monoclinic Sr₇Al₁₂WO₂₄Se₂ in Cm, No. 8 / HSEsol / unit cell volume (92 atoms): 1564 Å³ / volume per atom: 17.00 Å³